Computed values

According to HSE06, TiBiO3Br (space group Pnma, #62) has a calculated minimum direct band gap of 4.21 eV, a density ρ of 5.74 g/cc and an E_hull (compound itself excluded from the hull) of 67 meV per atom.
According to r2SCAN, the (20-1) surface of Ba2Ir2Ga2B (space group C2/m) (ending in Ga over Ir) has a surface relaxation Δz of the outer Ga atoms (relative to the slab center, outward positive) of -0.01 Å.